Within PBEsol, B1 ThC is found to have a density of 10.92 g/cm³, an energy above competing phases of 29 meV/atom and a states at Fermi level of 0.55 per eV per atom. Measurements on it find a density of 10.6 g/cm³ (cubic, 298 K).
Within r2SCAN, Sc2Rh5GeB2 (P4/mbm) is found to have a shear modulus of 105 GPa, a Young's modulus of 271 GPa, a Poisson ratio of 0.29, a density of 8.83 g/cm³, a hydrostatic bulk modulus of 217 GPa and a universal anisotropy index of 0.06.
Within r²SCAN+rVV10, InSn₂Bi (Fm3̄m) is found to have a plasma frequency of 10.00 eV, a rms Fermi velocity of 13.7 ×10⁵ m/s and a resistivity times mean free path of 7.01 ×10⁻¹⁶ Ω m².
Y₂RhGe (P2₁/m) was studied in r2SCAN, where its colour CIELAB (L*) equals 77, its colour CIELAB (a*) equals -1, its colour CIELAB (b*) equals 9 and its colour CIELAB (C*) equals 9.
hexagonal MoN(101̄1) on a hexagonal NiSb(101̄0) substrate was studied in r²SCAN+rVV10, where its work of separation equals 1.60 J/m², its shortest distance across equals 2.28 Å and its contact potential equals -0.912 eV.
Sr₃Ag₂Bi₄ (C2/m) was studied in r²SCAN+rVV10, where its reflectance (450 nm) equals 47 %, its reflectance (550 nm) equals 43 %, its reflectance (633 nm) equals 40 % and its reflectance (650 nm) equals 40 %.
the YC₂/6H-SiC(0001) interface was studied in r²SCAN with HSE06 band edges (remark: this method failed its lab check), where its electron barrier equals 0.83 eV and its hole barrier equals 2.07 eV.
Within r2SCAN, Ca₂NH (P3̄m1) is found to have a lowest optical phonon at the zone centre (negative if imaginary) of 181.3 cm⁻¹.
La₆BiAs₂S₃ (C2/m) was studied in r²SCAN+rVV10, where its nearest neighbours (La–S) equals 2.94 Å, its nearest neighbours (La–As) equals 3.03 Å and its nearest neighbours (La–Bi) equals 3.17 Å.
Within r2SCAN, the (111) surface of Nb6RhPd (Pm-3) is found to have a work function of 3.79 eV.
Within mBEEF, Cr₂TiTaN₄ (Cm) (remark: doubtful: the cells may differ in a second way, such as a distortion that only some of them made, so their differences needn't come from the stated change) is found to have a largest spin moment on one atom of 2.674 μB.
Within r²SCAN+rVV10, MnHf3Te8 (R-3m) is found to have a plasma frequency of 2.38 eV, a rms Fermi velocity of 4.66 ×10⁵ m/s, a resistivity times mean free path of 43.5 ×10⁻¹⁶ Ω m², a lowest plasma frequency of 1.33 eV, a highest plasma frequency of 2.76 eV and a resistivity times mean free path along best axis of 33.7 ×10⁻¹⁶ Ω m².
Within AM05, Ag₄In (R3̄m) is found to have a calculated band gap of 0.00 eV.
GeBPO₅ (P2₁2₁2₁) was studied in r²SCAN+rVV10, where its calculated band gap equals 4.59 eV.
TiIr₂O₆ (Pmn2₁) was studied in r2SCAN, where its volume equals 10.6 Å³/atom.
Cs4IrH6 (R-3c) was studied in HSE06, where its calculated band gap equals 0.00 eV.